First-principles data

At the r²SCAN+rVV10 level, K2PrCl5 (Pnma) (evaluated at temperature T = 300 K) shows a lattice thermal conductivity (a) of 0.71 W/(m K), a lattice thermal conductivity (b) of 0.99 W/(m K) and a lattice thermal conductivity (c) of 0.72 W/(m K).